Calculated properties

When SrLaO₂At (P2₁/m) is calculated with r²SCAN shifted to the HSE06 gap with spin–orbit coupling, the refractive index at long wavelengths is 2.03, the electronic permittivity is 4.12, the refractive index at 589 nm is 2.10, the birefringence at long wavelengths is 0.082, the birefringence at 589 nm is 0.099 and the Abbe number is 19.

When Cu₂Fe₃Nb(PO₄)₆ (P1) is calculated with r²SCAN+U, the magnetisation is 0.13 T.

When BaAu₃ (R-3m) is calculated with DFT-r2SCAN, the states at the Fermi level per eV per atom of its element (Ba 5d) is 0.35 and the states at the Fermi level per eV per atom of its element (Au 5d) is 0.066.

When GeSe (R-3m) is calculated with r²SCAN+rVV10, the layer strain when freed is -3.7 %, the layer spacing in the crystal is 3.91 Å and the shortest contact between layers is 2.91 Å.

We ran DFT-r2SCAN on Ca₂Ag (C2/m) and found that its states at the Fermi level per eV per atom of its element (Ca 3d) is 0.56 and its states at the Fermi level per eV per atom of its element (Ag 4d) is 0.023.

We ran DFT-r2SCAN on Ta₆Mo₅Mn (Immm) and found that its states at Fermi level with spin-orbit coupling is 0.62 per eV per atom.

We ran DFT-r2SCAN on Pd2Te (I4/mmm) and found that its interband ε2 (3 eV) is 7.6 and its interband ε2 (5 eV) is 6.5.

We ran r²SCAN with spin–orbit coupling on free holes in half-Heusler CaAuBi (remark: The undoped crystal's own electrons and holes change the coefficient by 10 μV/K or more up to 10²⁰ per cm³ at 300 K, up to 10²⁰ at 600 K and up to 10²⁰ at 900 K, and the second set's often at heavier doping and lower temperature too. Those values, of which some even have their sign reversed, hang on the overlap, and on giving electrons and holes the same relaxation time. r2SCAN can close a real gap. HSE06 gives these bands no gap) and found that its highest power factor over relaxation time (300 K) is 0.98 ×10¹⁰ W/(m K² s), its highest power factor over relaxation time (600 K) is 3.7 ×10¹⁰ W/(m K² s) and its highest power factor over relaxation time (900 K) is 6.3 ×10¹⁰ W/(m K² s).

As measured, undoped SrHfO3 (cubic perovskite, Pm-3m) has a band gap of 6.1 eV. When an Ag dopant on a Sr site in tetragonal perovskite strontium hafnium oxide (1 in 6) is calculated with DFT-r2SCAN, the calculated widest gap near the Fermi level is 3.817 eV and the calculated gap between filled and empty levels is 0.000 eV.

We ran PBEsol+SOC on CdLa₂VO₆ (R-3) and found that its density of states within about 0.2 eV of the Fermi level is 0.524 states/eV per atom, its largest spin moment on one atom is 0.897 μB and its largest orbital moment on one atom, in size is 0.031 μB.

When Rh5In7 (I4mm) is calculated with DFT-r2SCAN, the width of hyperbolic range is 0.00 eV and the mean interband ε2 from 800 to 2500 nm is 46.

We ran r²SCAN+rVV10 on TlSn₅Br₁₂ (C2/m) and found that its magnetisation is 0.019 T and its spin polarisation at Fermi level is -79 %.

When the (021) surface of PtSnSe (Pca21) (ending in half a plane of Se over Pt) is calculated with DFT-r2SCAN, the work function is 4.88 eV.

We ran HSE06 with spin–orbit coupling on holes in In2TeS5 (P1) and found that its highest power factor over relaxation time (300 K) is 16 ×10¹⁰ W/(m K² s), its highest power factor over relaxation time (600 K) is 27 ×10¹⁰ W/(m K² s) and its highest power factor over relaxation time (900 K) is 31 ×10¹⁰ W/(m K² s).

We ran DD-RSH-CAM on the H interstitial in Bi₂Ge₃O₉ (P6₃/m) and found that its transition level above valence band (+1/-1) is 4.53 eV and its transition level below conduction band (+1/-1) is 1.37 eV.

We ran r²SCAN+rVV10 with HSE06 band edges on a Se interstitial in MgHg₃Se₄ (P-43m) (remark: further charges may be stable) and found that its transition level above valence band (+4/+2) is 0.09 eV, its transition level below conduction band (+4/+2) is 0.68 eV, its transition level above valence band (+2/+1) is 0.27 eV, its transition level below conduction band (+2/+1) is 0.49 eV, its transition level above valence band (+1/0) is 0.30 eV and its transition level below conduction band (+1/0) is 0.46 eV.